With PBE+U, we obtain for EuW2Fe10 (space group #71) a volume of 13.6 Å³/atom.

With revPBE, we obtain for Pd2GeSi (space group #31) a density of states within about 0.4 eV of the Fermi level of 0.283 states/eV per atom.